Computed values

1. Ti$_3$ZrNb$_2$N$_6$ in P3m1, trigonal: r2SCAN unit cell volume 124.2 Å³, number of formula units Z 1
2. Ru2PdPtO8 in Immm, orthorhombic: r2SCAN unit cell volume 255.3 Å³, number of atoms in the cell 24
3. Sr$_2$Bi$_2$O$_2$Te$_3$ in C2/m, monoclinic: PBEsol unit cell volume 493.5 Å³, number of atoms in the cell 18
4. Na$_4$Co$_7$O$_{16}$ in P2$_1$, monoclinic: HSE06 unit cell volume 581.1 Å³, number of atoms in the cell 54
5. KOH in P2$_1$/c, monoclinic: r2SCAN unit cell volume (Z = 4) 163.1 Å³
6. Cs$_2$CdPbF$_6$ in Fm$\bar{3}$m, cubic: LDA unit cell volume 755.7 Å³, number of atoms in the cell 40
7. YMg3Ni7Rh in R3m: r2SCAN unit cell volume (hexagonal axes) 495.0 Å³, number of formula units Z 3
8. GaAl$_3$P$_2$As$_2$ in Pmm2, orthorhombic: PBE unit cell volume 177.5 Å³, number of formula units Z 1, volume per atom 22.18 Å³
9. Ca24Co5ScO36 in P-3: r2SCAN+U unit cell volume (Z = 1) 807.8 Å³
10. orthorhombic Sm$_2$TiO$_5$: r2SCAN unit cell volume 456.0 Å³, number of formula units Z 4
11. CsAuF2 in R-3m: PBE unit cell volume (hexagonal axes, 12 atoms) 251.7 Å³
12. YHg$_2$ in P6/mmm, hexagonal: MS2 unit cell volume 70.29 Å³, number of atoms in the cell 3, volume per atom 23.43 Å³
13. BaSr$_4$Ca in Amm2, orthorhombic: PET-OMat-S (machine-learned potential) unit cell volume (Z = 2) 649.0 Å³
14. Lu$_4$Sb$_3$P in Pm$\bar{3}$m, cubic: PBEsol unit cell volume 202.6 Å³, number of formula units Z 1, volume per atom 25.32 Å³
15. Sc$_3$ZrP$_3$ in P2$_1$3, cubic: r2SCAN unit cell volume (28 atoms) 498.4 Å³
16. Al$_2$In$_2$P$_2$AsSb in Pm, monoclinic: r2SCAN unit cell volume (8 atoms) 205.9 Å³
17. Ga$_4$NP$_3$ in P$\bar{4}$m2, tetragonal: GFN1-xTB (tight binding) unit cell volume (Z = 1) 160.0 Å³
18. MgPbP$_2$ in I$\bar{4}$2d, tetragonal: PET-OMAD-S (machine-learned potential) unit cell volume 419.8 Å³, number of formula units Z 4
19. Fe$_3$O$_2$F$_5$ in C2, monoclinic: r2SCAN+U unit cell volume 451.2 Å³, number of formula units Z 4
20. beta-TiCu$_3$: r2SCAN+D3(BJ)-ATM unit cell volume (8 atoms) 99.60 Å³
21. Ag$_2$PbSe$_2$ in P$\bar{3}$m1, trigonal: rev-vdW-DF2 unit cell volume (5 atoms) 122.7 Å³
22. AcHBr2 in P63/mmc: r2SCAN+rVV10 unit cell volume 221.8 Å³, number of atoms in the cell 8
23. CaBiTe3 in C2/m: PET-OMAD-S (machine-learned potential) (remark: doubtful: it relaxed to a cell whose proportions differ from the given one's by over 8%) unit cell volume (Z = 4) 785.4 Å³
24. BeNb$_2$O$_4$ in Pm, monoclinic: r2SCAN unit cell volume (Z = 1) 74.06 Å³